* Nb14VMo [P4/mmm, No. 123]: r2SCAN meta-GGA cell volume per atom 17.6 Å³ per atom